DFT results

compound, space group, method, average interband contribution to Im(ε) in the 800–2500 nm range
tetragonal HfRhIrSn, I-4m2, r2SCAN, 27
tetragonal ScNbRu2, P4/mmm, r2SCAN, 26
Sc2NiZn, P4/mmm, r2SCAN, 23
monoclinic Pt6Cu5In, P2/m, r2SCAN, 31
tetragonal NbMnPd6, P4/mmm, r2SCAN, 30
tetragonal La2Au3ZnSi4, P-4m2, r2SCAN, 35
orthorhombic VNiPt, Imm2, r2SCAN, 35
Sr2AlGe, P21/m, r2SCAN, 9.1
orthorhombic BaNiAs, Pnma, r2SCAN+rVV10, 13
La3Ni2Sn7, Cmmm, r2SCAN, 46
hexagonal Zr3Ti3CoAs2, P-62m, r2SCAN, 39
EuAu2Si2, I4/mmm, r2SCAN, 33
TiTaSi2Sb2, P4mm, r2SCAN, 17
trigonal ZrAl4C4, P-3m1, r2SCAN, 4.6
Ba2Ca3InAl5, P-6m2, r2SCAN, 39
monoclinic YGa4, P2_1/m, r2SCAN, 28
orthorhombic VW3Cr2B4, Amm2, r2SCAN, 57
hexagonal Hf3CoAl3Ge2, P-62m, r2SCAN, 25
ThCr2Si2-type NdCo2P2, -, r2SCAN, 26
Cu4Ag, Pmmn, r2SCAN, 9.2
Y2Rh3Ir2B4, Fmmm, r2SCAN, 26
orthorhombic Y6Ir2Sn, Immm, r2SCAN, 34
orthorhombic Sc2HfNi4Ge4, Immm, r2SCAN, 28
hexagonal Y3RhAl3Sn2, P-62m, r2SCAN, 16